DFT results

crystal, space group, theory, remark, result
InZnV4N2, P-6m2, LDA, -, volume of the unit cell (Z = 1) 94.17 Å³; volume per atom 11.77 Å³
Zr2Hf4Cs2C3O6, P21/c, r2SCAN, -, volume of the unit cell 538.6 Å³; number of formula units Z 2
RuSrGe3, P63/mmc, r2SCAN+rVV10, -, volume of the unit cell 191.7 Å³; number of formula units Z 2; volume per atom 19.17 Å³
Al3BaGe, I4mm, r2SCAN, -, volume of the unit cell 230.7 Å³; number of atoms in the cell 10; volume per atom 23.07 Å³
PbCdO2, P4mm, r2SCAN+rVV10, -, volume of the unit cell (12 atoms) 210.4 Å³
Bi6PbTe10, R-3m, GFN1-xTB (tight binding), -, "volume of the unit cell (hexagonal axes, Z = 3) 1551 Å³; volume per atom 30.41 Å³"
TaNbPd2, P4/mmm, LDA, -, volume of the unit cell 62.08 Å³; number of atoms in the cell 4
Y4Ag3AuTe2, Imm2, MACE-MPA-0 (machine-learned potential), -, volume of the unit cell 538.9 Å³; number of formula units Z 2; volume per atom 26.94 Å³
SmLa3N4, Pm-3m, HSE06, "doubtful: the run may have ended in a false, metastable or unconverged electronic or spin state", volume of the unit cell 143.5 Å³; number of formula units Z 1
Fe4NbSc, F-43m, r2SCAN, -, volume of the unit cell 338.2 Å³; number of formula units Z 4
FeCr12TiZr2, P-6m2, PBE, -, volume of the unit cell 218.1 Å³; number of atoms in the cell 16; volume per atom 13.63 Å³
MoSeTe, P63mc, rev-vdW-DF2, -, volume of the unit cell 136.5 Å³; number of atoms in the cell 6
KAsO2, Ibam, r2SCAN, -, volume of the unit cell (Z = 8) 588.2 Å³
TaAsP, P-1, PET-MAD-S 1.6 (machine-learned potential), -, volume of the unit cell (Z = 2) 102.0 Å³
Sr6Y3Cu8FeO22, P2/m, r2SCAN+U, -, volume of the unit cell (40 atoms) 491.2 Å³
IrNaS2, R3m, r2SCAN, -, "volume of the unit cell (hexagonal axes, 12 atoms) 217.8 Å³; volume per atom 18.15 Å³"
BaTiN2, I-42d, r2SCAN+D3(BJ), -, volume of the unit cell (Z = 4) 269.0 Å³
zinc-blende titanium monocarbide, -, PBEsol, -, volume of the unit cell (Z = 4) 102.9 Å³; volume per atom 12.87 Å³
InZnNO, Pmc21, HSE06, -, volume of the unit cell 109.7 Å³; number of formula units Z 2; volume per atom 13.72 Å³
Zr6C3O2, C2/m, r2SCAN, -, volume of the unit cell (Z = 2) 303.1 Å³
PdIrHf2Si2, P21/m, PET-OMat-S (machine-learned potential), -, volume of the unit cell (12 atoms) 193.4 Å³
MgSr2Sb2, Cmc21, r2SCAN, -, volume of the unit cell 686.1 Å³; number of formula units Z 4
beta-ZrBaP2O8, -, r2SCANh+SOC, -, volume of the unit cell 180.8 Å³; number of atoms in the cell 12
SnBiPS6, R3, r2SCAN+D3(BJ), -, "volume of the unit cell (hexagonal axes, 27 atoms) 588.9 Å³"